Calculated properties

crystal & space group & method & result \\
\hline
Sr$_2$RhGe$_2$ (strontium rhodium germanide) & C2/m, #12 & r2SCAN meta-GGA & energy above hull (E$_{hull}$) 71 meV per atom; energy of cohesion 4.05 eV atom⁻¹; electronic density of states at the Fermi level N(E$_F$) 0.40 per eV per atom; γ$_{band}$ 4.75 mJ/(mol K²); crystallographic density D$_x$ 5.66 g/cm³ \\
intermetallic Sc$_3$NiIr & Pmmn, #59 & r2SCAN meta-GGA & energy above hull (E$_{hull}$) 82 meV per atom; energy of cohesion 5.40 eV atom⁻¹; electronic density of states at the Fermi level N(E$_F$) 0.95 per eV per atom; γ$_{band}$ 11.20 mJ/(mol K²); crystallographic density D$_x$ 6.96 g/cm³; formation energy per atom including spin-orbit coupling -0.625 eV atom⁻¹ \\
hexagonal Ti2IrAuAl2 & P-6m2 & r2SCAN meta-GGA & energy above hull (E$_{hull}$) 58 meV per atom; energy of cohesion 5.24 eV atom⁻¹; electronic density of states at the Fermi level N(E$_F$) 0.43 per eV per atom; γ$_{band}$ 6.12 mJ/(mol K²); crystallographic density D$_x$ 9.57 g/cm³; formation energy per atom including spin-orbit coupling -0.736 eV atom⁻¹ \\
intermetallic Ba$_2$Pd$_4$AgBi$_3$ & P$\bar{4}$m2, #115 & r²SCAN+rVV10 & energy above hull (E$_{hull}$) 10 meV per atom; energy of cohesion 3.93 eV atom⁻¹; electronic density of states at the Fermi level N(E$_F$) 0.48 per eV per atom; γ$_{band}$ 11.2 mJ/(mol K²); crystallographic density D$_x$ 9.53 g/cm³; formation energy per atom including spin-orbit coupling -0.593 eV atom⁻¹ \\
Pt2AuBi8 & C2/m & r²SCAN+rVV10 & energy above hull (E$_{hull}$) 125 meV per atom; energy of cohesion 3.34 eV atom⁻¹; electronic density of states at the Fermi level N(E$_F$) 0.46 per eV per atom; γ$_{band}$ 11.9 mJ/(mol K²); crystallographic density D$_x$ 12.33 g/cm³; formation energy per atom including spin-orbit coupling 0.018 eV atom⁻¹ \\
Ca4Ag3Au2 & P-3m1 & r2SCAN meta-GGA & energy above hull (E$_{hull}$) 58 meV per atom; energy of cohesion 3.13 eV atom⁻¹; electronic density of states at the Fermi level N(E$_F$) 0.44 per eV per atom; γ$_{band}$ 9.45 mJ/(mol K²); crystallographic density D$_x$ 6.77 g/cm³; formation energy per atom including spin-orbit coupling -0.490 eV atom⁻¹ \\
intermetallic Sc$_2$Pd$_3$Ga & P$\bar{3}$m1, #164 & r2SCAN meta-GGA & energy above hull (E$_{hull}$) 24 meV per atom; energy of cohesion 4.74 eV atom⁻¹; electronic density of states at the Fermi level N(E$_F$) 0.54 per eV per atom; γ$_{band}$ 7.68 mJ/(mol K²); crystallographic density D$_x$ 7.99 g/cm³ \\
Ba3Cu2Si4 & C2/m & r2SCAN meta-GGA & energy above hull (E$_{hull}$) 38 meV per atom; energy of cohesion 4.04 eV atom⁻¹; electronic density of states at the Fermi level N(E$_F$) 0.64 per eV per atom; γ$_{band}$ 13.59 mJ/(mol K²); crystallographic density D$_x$ 4.76 g/cm³ \\